First-principles data

1. V2MoFe (space group Fm-3m, No. 225): HSE06 (remark: doubtful) mean carrier speed at the Fermi energy 3.591 10⁵ m/s
2. Eu2STe (space group P4/mmm), +3% uniaxial strain along [100]: PBEsol mean carrier speed at the Fermi energy 0.548 10⁵ m/s, spin polarization P close to the Fermi level 95.03 %, largest atomic spin magnetic moment 6.588 μ_B, strain energy per atom 4.720 meV atom⁻¹, σ_uniaxial (tensile > 0) 1.915 GPa
3. ZrGa2 (space group P6/mmm, No. 191): SOGGA (remark: doubtful) mean carrier speed at the Fermi energy 4.981 10⁵ m/s
4. NiAs-type ScTe (space group P63/mmc), +2% uniaxial strain along [1-100], other dimensions held: r2SCAN (remark: doubtful) mean carrier speed at the Fermi energy 2.860 10⁵ m/s
5. β-ZrSi (space group Cmcm), -1.2% uniaxial strain along [010]: r2SCAN (remark: doubtful) mean carrier speed at the Fermi energy 4.775 10⁵ m/s
6. ordered PdIn0.5Al0.5 (space group P4/mmm, No. 123): LAK (remark: doubtful) mean carrier speed at the Fermi energy 8.343 10⁵ m/s
7. ZrTiAgIn (space group P4mm), on the lattice of ZrTiCuIn: mBEEF (remark: doubtful) mean carrier speed at the Fermi energy 3.312 10⁵ m/s
8. AgInSn2 (space group Pmm2, No. 25): PBEsol mean carrier speed at the Fermi energy 9.028 10⁵ m/s
9. ScLa2 (space group I4/mmm, No. 139): HSE06 (remark: doubtful) mean carrier speed at the Fermi energy 3.547 10⁵ m/s
10. AuIn2 (space group P4/mmm, No. 123), with the lattice vectors of PdIn2: LAK (remark: doubtful) mean carrier speed at the Fermi energy 10.28 10⁵ m/s
11. Pd2CuIn (space group P4/mmm), on the lattice of Ag2CuIn: PBEsol (remark: doubtful) mean carrier speed at the Fermi energy 4.562 10⁵ m/s
12. Ba2SrNa (space group Cmmm, No. 65), with the lattice vectors of Ba2SrCa: HSE06 (remark: doubtful) mean carrier speed at the Fermi energy 3.016 10⁵ m/s